Within r2SCAN-L, LaAgPt₂Al₂ (Cccm, #66) is found to have a unit cell volume (24 atoms) of 455.8 Å³.
Within SevenNet-0 (machine-learned potential), MnGa₂PbO₆ (P6̄m2, #187) is found to have a conventional cell volume (10 atoms) of 126.3 Å³.
Within PBE, Hf₂Zr₂CN₃ (C2/m, #12) is found to have a volume of the conventional unit cell of 194.5 Å³ and a number of formula units Z of 2.
Li₂Si (R3̄m, #166) was studied in r2SCAN, where its cell volume (hexagonal axes, 18 atoms) equals 302.0 Å³ and its volume per atom equals 16.78 Å³.
Within r2SCAN, NbP (Fm3̄m, #225) is found to have a cell volume (8 atoms) of 129.8 Å³.
Within r2SCAN, TlLaTiO₄ (P4/nmm, #129) is found to have a unit-cell volume (14 atoms) of 219.4 Å³.
BaPd2Zn (Pmmn) was studied in SevenNet-l3i5 (machine-learned potential), where its cell volume V (Z = 2) equals 194.6 Å³ and its volume per atom equals 24.33 Å³.
NbMoCSi (Pmn21) was studied in PBEsol, where its cell volume V equals 103.3 Å³ and its number of formula units Z equals 2.
Within r2SCAN, YGa₂ (P6/mmm, #191) is found to have a cell volume of 62.42 Å³ and a number of formula units Z of 1.
NiTiF₆ (R3̄, #148) was studied in r2SCAN, where its conventional cell volume (hexagonal axes) equals 300.7 Å³ and its number of formula units Z equals 3.
Hg₇S₅Se₂ (I4̄m2, #119) was studied in PBEsol, where its unit cell volume equals 741.7 Å³ and its number of formula units Z equals 2.
SiSTe (R-3m) was studied in HSE06+D3(BJ), where its unit-cell volume (hexagonal axes, 18 atoms) equals 378.6 Å³ and its volume per atom equals 21.04 Å³.